Calculated properties

We ran HSE on tetragonal V2SiO5 (I41/amd, tetragonal) and found that its cell volume is 356.8 Å³, its number of formula units Z is 4 and its volume per atom is 11.15 Å³. We ran PET-OMAD-S (machine-learned potential) on monoclinic Cs2Cu2Cd2SeS3 (Cm, monoclinic) and found that its cell volume is 531.9 Å³ and its number of formula units Z is 2.